SnHgTl2Se4 [I-42m]; HSE06; electron complexity factor (HSE06) 1; smallest principal electron effective mass (HSE06) 0.52 m0; HSE06 conduction-band effective mass in the heavy-mass direction 0.68 m0; minimum vertical separation between the two lowest conduction bands near the CBM (HSE06) 1.15 eV; assured Fermi surface complexity factor for electrons from HSE06 1; assured m*_DOS,e (HSE06) 0.58 m0
Ga2ZnSiN4 [I-42m]; HSE06; electron complexity factor (HSE06) 1; smallest principal electron effective mass (HSE06) 0.27 m0; HSE06 conduction-band effective mass in the heavy-mass direction 0.28 m0; minimum vertical separation between the two lowest conduction bands near the CBM (HSE06) 0.70 eV; assured Fermi surface complexity factor for electrons from HSE06 1; assured m*_DOS,e (HSE06) 0.27 m0